Simulation summary

Task: estimate the r2SCAN meta-GGA result for CaIrO3 (P21/c).
Answer: conventional cell volume 227.2 Å³, number of formula units Z 4 and volume per atom 11.36 Å³